DFT results

1. Hg2InGaAl2S8 in P-4: HSE06+D3 conventional cell volume 311.9 Å³, number of formula units Z 1
2. LaScPd in Amm2: r2SCAN meta-GGA conventional cell volume (18 atoms) 450.9 Å³